Calculated properties

formula & space group & case & theory & surface ionization energy (IE) calculated with a semilocal XC functional [eV] & surface electron affinity (semilocal DFT) [eV] \\
\hline
PdSn3O8 & Cmmm & (010) surface & r2SCAN+rVV10 & 7.62 & 6.57 \\